DFT results

Within r2SCAN, CaY2Mg5 (I4/mmm) is found to have an energy above hull (E_hull) of 51 meV per atom, a cohesive energy of the solid of 2.43 eV atom⁻¹, a D(EF) of 0.68 per eV per atom, an unrenormalized Sommerfeld coefficient γ0 of 12.80 mJ/(mol K²) and a D_calc of 2.61 g/cm^3.
YSc3Al4 (Pmma) was studied in r2SCAN, where its energy above hull (E_hull) equals 32 meV per atom, its cohesive energy of the solid equals 4.27 eV atom⁻¹, its D(EF) equals 0.55 per eV per atom, its unrenormalized Sommerfeld coefficient γ0 equals 10.24 mJ/(mol K²) and its D_calc equals 3.39 g/cm^3.
MgPd5In2 (I4/mmm) was studied in r2SCAN, where its energy above hull (E_hull) equals 63 meV per atom, its cohesive energy of the solid equals 3.93 eV atom⁻¹, its D(EF) equals 0.33 per eV per atom, its unrenormalized Sommerfeld coefficient γ0 equals 6.24 mJ/(mol K²) and its D_calc equals 9.97 g/cm^3.
La2MgRh3Sb4 (P-4m2) was studied in r2SCAN, where its energy above hull (E_hull) equals 69 meV per atom, its cohesive energy of the solid equals 4.52 eV atom⁻¹, its D(EF) equals 0.38 per eV per atom, its unrenormalized Sommerfeld coefficient γ0 equals 9.0 mJ/(mol K²), its D_calc equals 8.03 g/cm^3 and its formation energy with SOC equals -0.904 eV atom⁻¹.
EuBi2O6 (P-31m) was studied in r2SCAN, where its energy above hull (E_hull) equals 90 meV per atom, its cohesive energy of the solid equals 4.20 eV atom⁻¹, its D(EF) equals 0.36 per eV per atom, its unrenormalized Sommerfeld coefficient γ0 equals 7.65 mJ/(mol K²), its D_calc equals 7.98 g/cm^3 and its formation energy with SOC equals -1.455 eV atom⁻¹.
Na2PuSnS4 (P2/m) was studied in r2SCAN, where its energy above hull (E_hull) equals 47 meV per atom, its cohesive energy of the solid equals 3.93 eV atom⁻¹, its D(EF) equals 0.29 per eV per atom, its unrenormalized Sommerfeld coefficient γ0 equals 5.60 mJ/(mol K²), its D_calc equals 4.82 g/cm^3 and its formation energy with SOC equals -1.360 eV atom⁻¹.
Ti2RuGa3 (P63/mmc) was studied in r2SCAN, where its energy above hull (E_hull) equals 74 meV per atom, its cohesive energy of the solid equals 4.53 eV atom⁻¹, its D(EF) equals 0.49 per eV per atom, its unrenormalized Sommerfeld coefficient γ0 equals 6.90 mJ/(mol K²) and its D_calc equals 7.44 g/cm^3.
Within r2SCAN, TaFe3 (R3m) is found to have an energy above hull (E_hull) of 1 meV per atom, a cohesive energy of the solid of 5.55 eV atom⁻¹, a D(EF) of 0.71 per eV per atom, an unrenormalized Sommerfeld coefficient γ0 of 6.68 mJ/(mol K²), a D_calc of 11.03 g/cm^3 and a formation energy with SOC of -0.065 eV atom⁻¹.
Sc2Pd3Ga5 (Cmc21) was studied in r2SCAN, where its energy above hull (E_hull) equals 45 meV per atom, its cohesive energy of the solid equals 4.18 eV atom⁻¹, its D(EF) equals 0.36 per eV per atom, its unrenormalized Sommerfeld coefficient γ0 equals 8.6 mJ/(mol K²) and its D_calc equals 7.51 g/cm^3.
HfNi15Al4 (P4/mmm) was studied in r2SCAN, where its energy above hull (E_hull) equals 7 meV per atom, its cohesive energy of the solid equals 4.96 eV atom⁻¹, its D(EF) equals 0.55 per eV per atom, its unrenormalized Sommerfeld coefficient γ0 equals 26.0 mJ/(mol K²), its D_calc equals 8.58 g/cm^3 and its formation energy with SOC equals -0.434 eV atom⁻¹.
Within r2SCAN, PaTcPO (P4/nmm) is found to have an energy above hull (E_hull) of 10 meV per atom, a cohesive energy of the solid of 6.75 eV atom⁻¹, a D(EF) of 0.40 per eV per atom, an unrenormalized Sommerfeld coefficient γ0 of 3.76 mJ/(mol K²), a D_calc of 10.17 g/cm^3 and a formation energy with SOC of -2.040 eV atom⁻¹.
Within r2SCAN, MnRh3As4 (Pm) is found to have an energy above hull (E_hull) of 66 meV per atom, a cohesive energy of the solid of 4.36 eV atom⁻¹, a D(EF) of 0.35 per eV per atom, an unrenormalized Sommerfeld coefficient γ0 of 6.64 mJ/(mol K²) and a D_calc of 8.78 g/cm^3.
CaY2GaO (P4/mmm) was studied in r2SCAN, where its energy above hull (E_hull) equals 78 meV per atom, its cohesive energy of the solid equals 4.74 eV atom⁻¹, its D(EF) equals 0.37 per eV per atom, its unrenormalized Sommerfeld coefficient γ0 equals 4.40 mJ/(mol K²) and its D_calc equals 4.86 g/cm^3.
Within r2SCAN+U, Tl5U2Br12 (C2/m) is found to have an energy above hull (E_hull) of 98 meV per atom, a D(EF) of 0.37 per eV per atom, an unrenormalized Sommerfeld coefficient γ0 of 16.7 mJ/(mol K²), a D_calc of 5.28 g/cm^3 and a DOS at EF with SOC of 0.43 per eV per atom.
Sr2Ag3AuSb4 (P-4m2) was studied in r2SCAN+rVV10, where its energy above hull (E_hull) equals 68 meV per atom, its cohesive energy of the solid equals 3.33 eV atom⁻¹, its D(EF) equals 0.26 per eV per atom, its unrenormalized Sommerfeld coefficient γ0 equals 6.1 mJ/(mol K²), its D_calc equals 7.67 g/cm^3 and its formation energy with SOC equals -0.492 eV atom⁻¹.
VNi3Ir (Cm) was studied in r2SCAN, where its energy above hull (E_hull) equals 56 meV per atom, its cohesive energy of the solid equals 5.36 eV atom⁻¹, its D(EF) equals 1.06 per eV per atom, its unrenormalized Sommerfeld coefficient γ0 equals 12.45 mJ/(mol K²), its D_calc equals 11.86 g/cm^3 and its formation energy with SOC equals -0.215 eV atom⁻¹.
Within r2SCAN+rVV10, BaPdAl (P4/nmm) is found to have an energy above hull (E_hull) of 34 meV per atom, a cohesive energy of the solid of 4.06 eV atom⁻¹, a D(EF) of 0.62 per eV per atom, an unrenormalized Sommerfeld coefficient γ0 of 4.38 mJ/(mol K²) and a D_calc of 5.49 g/cm^3.
Within r2SCAN, CrRh5 (Cmmm) is found to have an energy above hull (E_hull) of 1 meV per atom, a cohesive energy of the solid of 5.22 eV atom⁻¹, a D(EF) of 0.97 per eV per atom, an unrenormalized Sommerfeld coefficient γ0 of 13.68 mJ/(mol K²) and a D_calc of 11.52 g/cm^3.
Within r2SCAN, Ca3CoGa3Ge2 (P-62m) is found to have an energy above hull (E_hull) of 117 meV per atom, a cohesive energy of the solid of 3.50 eV atom⁻¹, a D(EF) of 0.33 per eV per atom, an unrenormalized Sommerfeld coefficient γ0 of 7.02 mJ/(mol K²) and a D_calc of 4.95 g/cm^3.
Within r2SCAN, Ca3La2Pd2 (C2/m) is found to have an energy above hull (E_hull) of 43 meV per atom, a cohesive energy of the solid of 3.64 eV atom⁻¹, a D(EF) of 1.00 per eV per atom, an unrenormalized Sommerfeld coefficient γ0 of 16.52 mJ/(mol K²) and a D_calc of 4.61 g/cm^3.
BaTeSe2 (Pm) was studied in r2SCAN+rVV10, where its energy above hull (E_hull) equals 19 meV per atom, its cohesive energy of the solid equals 3.76 eV atom⁻¹, its D(EF) equals 0.06 per eV per atom, its unrenormalized Sommerfeld coefficient γ0 equals 0.56 mJ/(mol K²), its D_calc equals 5.60 g/cm^3 and its formation energy with SOC equals -1.225 eV atom⁻¹.
V3InC (Cmcm) was studied in r2SCAN, where its energy above hull (E_hull) equals 94 meV per atom, its cohesive energy of the solid equals 5.08 eV atom⁻¹, its D(EF) equals 0.34 per eV per atom, its unrenormalized Sommerfeld coefficient γ0 equals 4.00 mJ/(mol K²) and its D_calc equals 6.79 g/cm^3.
Within r2SCAN, YScCu2 (Amm2) is found to have an energy above hull (E_hull) of 46 meV per atom, a cohesive energy of the solid of 4.19 eV atom⁻¹, a D(EF) of 0.87 per eV per atom, an unrenormalized Sommerfeld coefficient γ0 of 8.20 mJ/(mol K²) and a D_calc of 5.53 g/cm^3.
Within r2SCAN, Ca2RhGe2 (C2/m) is found to have an energy above hull (E_hull) of 9 meV per atom, a cohesive energy of the solid of 4.27 eV atom⁻¹, a D(EF) of 0.38 per eV per atom, an unrenormalized Sommerfeld coefficient γ0 of 4.45 mJ/(mol K²) and a D_calc of 5.07 g/cm^3.